First-principles data

calcium iron nitride (Ca3Fe2N4) in #44, temp. 300 K by r²SCAN -> κ_lat 3.6 W m-1 K-1, isotopically pure κ_ph 3.6 W m-1 K-1, lattice thermal conductivity of a polycrystal with 100 nm grains 2.6 W m-1 K-1, lattice contribution to the thermal diffusivity 1.8 mm²/s, isochoric volumetric heat capacity 2.02 MJ/(m³ K), anharmonic phonon linewidth as a percentage of phonon frequency (weighted by heat capacity) 2.4
FeSbSe in P21/c, at 300 K by r²SCAN -> κ_lat 16 W m-1 K-1, isotopically pure κ_ph 16 W m-1 K-1, lattice thermal conductivity of a polycrystal with 100 nm grains 7.9 W m-1 K-1, lattice contribution to the thermal diffusivity 7.4 mm²/s, isochoric volumetric heat capacity 2.12 MJ/(m³ K), anharmonic phonon linewidth as a percentage of phonon frequency (weighted by heat capacity) 0.39